First-principles data

According to r2SCAN, Mo5S6 (space group P-31c) has a unit cell volume (22 atoms) of 340.1 Å³. According to r2SCAN, trigonal In2Al6P5As3 (space group P3m1) has a unit cell volume of 361.6 Å³ and a number of formula units Z of 1.